Calculated properties

Ca1 F1 Mg5 Tl1 (No. 129); r2SCAN+rVV10; magnetic moment per formula unit 0.00 μB